Simulation summary

## Ga2 In1 P1 Sb2 (I4̄m2, No. 119)
DFT (PBEsol) results
cell volume: 328.3 Å³
number of formula units Z: 2

## antiperovskite Ca₃GeN
r2SCAN meta-GGA results
unit-cell volume (Z = 1): 110.5 Å³

## Ba₂YbCmO₆ (Fm3̄m, No. 225)
r2SCAN meta-GGA results
conventional cell volume: 642.4 Å³
number of atoms in the cell: 40
volume per atom: 16.06 Å³

## hafnium niobium nitride Hf₁₁Nb₅N₁₆ (Cm, No. 8)
r2SCAN meta-GGA results
unit-cell volume: 758.4 Å³
number of atoms in the cell: 64